DFT results

[DFT-r2SCAN] NaScSnO4 [Pmc21]: total magnetic moment = 0.00 μB/formula unit
[r2SCANh] CuPSe [Pnma, #62]: magnetic moment = 0.00 μB/formula unit
[r2SCAN+rVV10] Nb3Se5Br7 [P21/m]: total spin moment per formula unit = 0.00 μB
[r2SCAN+rVV10] CuHf₃In₃Na₂S₁₂ [P1̄, #2]: total spin moment per formula unit = 0.00 μB
[LAK] AlHf₃Mn₄ [R3̄m, #166] (remark: another spin order may be lower): total moment μ_tot = 10.66 μB per formula unit
[DFT-r2SCAN] BaSrZn [I4mm, #107]: total spin moment = 0.1 μB per formula unit
[DFT-r2SCAN] Bi2GeO5 [Cmc21]: total spin moment per formula unit = 0.00 μB
[r2SCAN+rVV10] AlNaS₂ [R3̄m, #166]: magnetic moment = 0.00 μB/formula unit